At the PBEsol level, tetragonal La2RhPt3Si4 in P-4m2 shows a volume of the unit cell (Z = 1) of 176.5 Å³.
According to r²SCAN, indium vanadate-V has a volume of the unit cell of 131.8 Å³ and a number of atoms in the cell of 12.
According to r²SCAN, orthorhombic Cu2ZnGeTe4 in Aem2 has a volume of the unit cell of 877.6 Å³ and a number of atoms in the cell of 32.
According to LDA, hcp tin has a volume of the unit cell (2 atoms) of 51.37 Å³.
At the AM05 level, orthorhombic TaTiZnSi in Fmmm shows a volume of the unit cell of 471.9 Å³ and a number of atoms in the cell of 32.
At the optB88-vdW level, tetragonal Ca2HfTiO6 in P4/mbm shows a volume of the unit cell of 244.5 Å³, a number of formula units Z of 2 and a volume per atom of 12.23 Å³.
At the HSE06 level, tetragonal Ca2MgNAs in P4/mmm shows a volume of the unit cell of 95.94 Å³, a number of formula units Z of 1 and a volume per atom of 19.19 Å³.
According to r²SCAN, tetragonal Ni6GaTe2 in I4mm has a volume of the unit cell of 259.0 Å³, a number of atoms in the cell of 18 and a volume per atom of 14.39 Å³.
According to PBE+U, NiSeO3 in Pnma has a volume of the unit cell of 227.4 Å³ and a number of atoms in the cell of 20.
According to SevenNet-0 (machine-learned potential), monoclinic Pd2GeSi in P2_1/m has a volume of the unit cell of 126.0 Å³, a number of formula units Z of 2 and a volume per atom of 15.75 Å³.
At the r²SCAN level, cubic BaAl3O(BO3)3 in P2_13 shows a volume of the unit cell of 936.4 Å³, a number of formula units Z of 4 and a volume per atom of 13.77 Å³.
According to r²SCAN, rhombohedral NaAuF2 in R-3m has a volume of the unit cell (hexagonal axes) of 179.3 Å³ and a number of formula units Z of 3.
At the r2SCAN+rVV10 level, tetragonal GaZrTe in P4/nmm shows a volume of the unit cell (6 atoms) of 130.3 Å³.
According to r²SCAN, tetragonal LaTi2Pt2 in I4/mmm has a volume of the unit cell of 207.2 Å³ and a number of formula units Z of 2.
According to MACE-MPA-0 (machine-learned potential), tetragonal CoCuAl2 in P4/mmm has a volume of the unit cell of 49.09 Å³ and a number of formula units Z of 1.
According to BEEF-vdW, orthorhombic TiMoPt2Al4 in Pmmm has a volume of the unit cell (Z = 1) of 122.3 Å³ and a volume per atom of 15.29 Å³.